Simulation summary

formula  space group  case  functional  remark  conduction-band effective mass [mₑ]  expt.
Li3O6Rh2Sc  C2/m  -  r²SCAN  -  1.90  -
AgBaHoSe3  Cmcm  -  r2SCAN+rVV10  -  0.64  -
C12H13BN8  P21  -  r2SCAN+rVV10  -  12.00  -
Cs3ErPr2Te6  C2/m  -  r2SCAN+rVV10  -  0.48  -
C3H12BN  R3m  -  r2SCAN+rVV10  -  1.40  -
InMoO4  C2/c  -  r2SCAN+U  -  3.60  -
baddeleyite-type titania  -  +3% uniaxial strain along [010]  HSE  -  1.53  unstrained TiO2 (anatase, I41/amd): electron mass 1 m_e (approximate)
lithium metasilicate  Cc  -  r2SCAN+D3(BJ)-ATM  -  0.55  -
Cs2Be2O3  P21/c  -  r²SCAN  -  0.47  -
NaLi2Ba3SbBi2  Ima2  -  r²SCAN  -  0.31  -
I6K2MnPb  R-3  -  r2SCAN+U+rVV10  -  0.75  -
Ba2FeS3  Pnma  -  r2SCAN+rVV10  -  15.00  -
Cl2Cu2IK  P21/m  -  r2SCAN+rVV10  -  0.43  -
ordered Ta0.5Nb0.5BiO5  Amm2  -  HISS  -  0.86  -
AsBiIr2Zr2  Pm  -  r²SCAN  -  0.11  -
GeS4Zn3  Pmm2  -  N12  -  0.59  -
HfLaNO2  Pmma  -  GGA-PBEsol  -  0.51  -
orthorhombic-I HfO2  Pbca  -  r²SCAN  -  1.30  -
strontium orthotellurate  P21/c  -  r²SCAN  -  0.50  -
Al2C3InN3Si3  P31m  -  WC  -  0.35  -
AlF8NaSn2  P-1  -  r²SCAN  -  1.20  -
H3O3P  Pna21  -  r2SCAN+rVV10  -  2.80  -
AlNaSe2  I-42d  -0.8% uniaxial strain along [110]  HSE  -  0.23  -
Au2K2Te4Zr  C222  -  GGA-PBEsol  doubtful  0.43  -
F12LiRb2Rh3  R-3m  -  r²SCAN  -  8.30  -
Cd5Zn3S7Te  Cm  -  GGA-PBEsol  -  0.12  -
K2LiCdCl5  Cmc21  -  r2SCAN+rVV10  -  0.53  -
GeO6TaY  P312  -3% biaxial strain in the (0001) plane, other dimensions held  r²SCAN  -  0.77  -
BaB5O7F3  Cmc21  -  r²SCAN  -  0.65  -
CuInZrS3  P21/m  -  r²SCAN  -  0.85  -
SnAs2O4  P21/c  -  r²SCAN  -  1.20  -
C24H32N4O6  P-1  -  r2SCAN+rVV10  -  3.90  -